DFT results

| Formula | Symmetry | Method | Result |
|---|---|---|---|
| TlZnMoO4(OH) | P21, No. 4 | r2SCAN+rVV10 | volume of the unit cell 261.5 Å³; number of formula units Z 2 |
| CdSnO2 | Pm, No. 6 | rev-vdW-DF2 | volume of the unit cell 71.87 Å³; number of formula units Z 1 |
| PtAg | Pm-3m, No. 221 | SCAN | volume of the unit cell (Z = 1) 31.85 Å³; volume per atom 15.92 Å³ |
| Fe3Co2Pt4Ni3 | P2/m, No. 10 | EAM (force field) | volume of the unit cell 144.7 Å³; number of atoms in the cell 12; volume per atom 12.06 Å³ |
| Ta2O3 | R-3, No. 148 | r²SCAN | volume of the unit cell (hexagonal axes, 60 atoms) 816.6 Å³; volume per atom 13.61 Å³ |
| AuAgCu6In4 | P3m1, No. 156 | MACE-MPA-0 (machine-learned potential) | volume of the unit cell 198.3 Å³; number of formula units Z 1; volume per atom 16.53 Å³ |
| ScIrGa2 | Cmcm | PET-MAD-S 1.6 (machine-learned potential) | volume of the unit cell 267.3 Å³; number of atoms in the cell 16 |
| Cs2GeBr6 | Fm-3m, No. 225 | PBE | volume of the unit cell 1366 Å³; number of atoms in the cell 36; volume per atom 37.94 Å³ |